Simulation summary

Compound	Symmetry	System	Functional	Valence band maximum below the vacuum level [eV]
YCrO4	I41/a	(001) surface, ending in 2 O over YCr, from the bulk band edges	r²SCAN+U	6.0